r²SCAN run on MnAu₂Zn₈ intermetallic in No. 71 finished: states at the Fermi level per eV per atom of its element (Mn 3d) = 0.70, states at the Fermi level per eV per atom of its element (Au 5d) = 0.047, states at the Fermi level per eV per atom of its element (Zn 3d) = 0.006
r²SCAN run on Rb₂W₃O₉(TeO₃) in No. 159, at 600 K finished: lattice thermal conductivity (a) = 1.1 W/(m K), lattice thermal conductivity (b) = 1.1 W/(m K), lattice thermal conductivity (c) = 0.50 W/(m K)
HSE run on Cs2RbMg3H9 in R-3m (remark: without LO-TO splitting) finished: top optical phonon = 1252 cm⁻¹
r²SCAN run on La₂IrZnIn intermetallic in No. 11 finished: nearest neighbours (Ir–Zn) = 2.54 Å, nearest neighbours (Zn–In) = 2.74 Å, nearest neighbours (La–Ir) = 2.89 Å
r2SCAN with HSE06 band edges run on Cs4Mg3H10 in Cmce, Cs vacancy, site 8f at 0 0.05 0.36, in equilibrium with the phases into which the crystal would decompose finished: formation energy with Fermi level at valence band top (charge +1) = 0.46 eV, formation energy with Fermi level at valence band top (charge -1) = 4.25 eV
HSE06+BSE run on AgMgRhH6 in F-43m finished: refractive index at 589 nm with excitons = 2.560
derived from a search for surface states (r2SCAN) run on hafnium tin oxide (HfSnO₄) in No. 13 (remark: may differ on a face or cut of like energy) finished: share of the crystal's semilocal gap that the face keeps = 68 %
HSE run on Sr₂CuO₂ClI in No. 107, (100) facet, 5.9 Å film finished: theoretical band gap = 0.0 eV
r2SCAN+rVV10 run on barium indium antimonide (BaInSb) in No. 62 finished: sunlight absorbed by an opaque piece = 57 %, daylight through a 10 nm film = 25 %, width of hyperbolic range = 0.00 eV, mean interband ε2 from 800 to 2500 nm = 8.3
HSE run on Ba4BiSbO in I4mm finished: theoretical least direct gap = 1.12 eV, theoretical band gap with spin-orbit coupling = 0.70 eV, theoretical least direct gap with spin-orbit coupling = 0.70 eV
r2SCAN+U run on Mn3Al2Si3O12 in Ia-3d finished: quadrupole coupling size (O) = 3.56 MHz, highest NQR line (O) = 1.05 MHz
r²SCAN run on Cs₄B₆Sb₁₁ in No. 146 finished: free path beyond which half of the heat is carried at 300 K by the Boltzmann equation in r2SCAN = 22.5 nm, share of the heat-carrying phonons' scattering that is by four-phonon collisions at 300 K by the Boltzmann equation in r2SCAN = 12.0 %
r²SCAN run on Sc8Fe2Zn in Imm2 finished: field gradient Vzz (Fe) = -6.52 ×10²¹ V/m², field gradient's asymmetry (Fe) = 0.32, field gradient Vzz (Zn) = -3.61 ×10²¹ V/m², field gradient's asymmetry (Zn) = 0.04, quadrupole coupling size (Zn) = 10.7 MHz, highest NQR line (Zn) = 3.19 MHz
r2SCAN+rVV10 run on Zr₅P₂Se₄ in No. 166 finished: energy of formation = -1.6 eV per atom
r²SCAN run on Sr₂RhIr₃Sn₄ intermetallic in No. 115 finished: unscreened plasma energy of free electrons = 3.49 eV, least unscreened plasma energy over polarisations = 2.01 eV, lowest plasmon = 12.47 eV, plasmonic quality −ε1/ε2 at 633 nm = 0.44, sunlight absorbed by an opaque piece = 39 %, daylight through a 10 nm film = 33 %
r²SCAN run on Y₄C₂F in No. 74 finished: plasma frequency = 2.85 eV, rms Fermi velocity = 3.82 ×10⁵ m/s, resistivity times mean free path = 23.8 ×10⁻¹⁶ Ω m², lowest plasma frequency = 2.57 eV, highest plasma frequency = 3.31 eV, resistivity times mean free path along best axis = 17.6 ×10⁻¹⁶ Ω m²
r2SCAN+rVV10 with HSE06 band edges run on C₁₆H₁₂N₂O₈ in No. 2, hydrogen vacancy, site 2i at 0.24 0.62 0.99 finished: transition level above valence band (+1/0) = 2.10 eV, transition level below conduction band (+1/0) = 1.14 eV
GGA-PBEsol run on scandium rhodium nitride (Sc₂RhN) in No. 99 finished: net moment = 0.0 μB per atom
HSE run on HgV4O10 in C2/m finished: theoretical gap of one spin = 3.04 eV
r²SCAN run on calcium aluminum niobium oxide (CaAlNbO₅) in No. 15 finished: field gradient Vzz (Ca) = 5.68 ×10²¹ V/m², field gradient's asymmetry (Ca) = 0.28, quadrupole coupling size (Ca) = 5.60 MHz, highest NQR line (Ca) = 1.19 MHz, field gradient Vzz (Al) = 0.93 ×10²¹ V/m², field gradient's asymmetry (Al) = 0.64
r2SCAN+rVV10 shifted to the HSE06 gap run on CH₅FO₄PSc in No. 19 finished: refractive index at long wavelengths = 1.59, electronic permittivity = 2.53, refractive index at 589 nm = 1.60, birefringence at long wavelengths = 0.004, birefringence at 589 nm = 0.005, Abbe number = 66
r²SCAN run on magnesium palladium oxide (Mg₆PdO₈) in No. 225 finished: vibrational free energy (50 K) = 74 meV/atom, vibrational free energy (100 K) = 74 meV/atom, vibrational free energy (200 K) = 69 meV/atom, vibrational free energy (298 K) = 58 meV/atom, vibrational free energy (600 K) = -11 meV/atom, vibrational free energy (1000 K) = -158 meV/atom
r²SCAN run on zinc iridium selenide (ZnIr₂Se₄) in No. 227 finished: isochoric specific heat at 298 K = 0.214 J/(g K)
r²SCAN run on MgIn12Ga7 in R-3 finished: nearest neighbours (Ga–Ga) = 2.68 Å, nearest neighbours (In–Ga) = 2.85 Å, nearest neighbours (Mg–Ga) = 3.00 Å